DFT results

At the DFT-r2SCAN level, Y2ScRu3 (Cmmm, orthorhombic) shows a lightness (L*) of 71, a CIE 1976 a* coordinate of -2, a CIE b* of 7 and a colour coordinate C* (CIELAB) of 7.
According to DFT-PBEsol, the In_Zn defect in Zr3Zn4Se (I4/mcm, tetragonal) (1/16 substitution) has a density of states within about 0.4 eV of the Fermi energy of 0.490 states/eV per atom.